First-principles data

When Al(100) (Fm-3m) on top of Ba2NF(10-14) (R-3m) is calculated with r2SCAN+rVV10 (remark: this method failed a lab check: work of separation), the work per unit area to separate the interface into two free surfaces is 1.50 J m⁻².
We ran r2SCAN+rVV10 on HfN(100) (Fm-3m) on top of Nb3Sn(100) (Pm-3n) and found that its work per unit area to separate the interface into two free surfaces is 2.89 J m⁻², its closest atomic contact across the interface is 2.09 angstrom and its work function difference (HfN minus Nb3Sn) is -1.48 eV.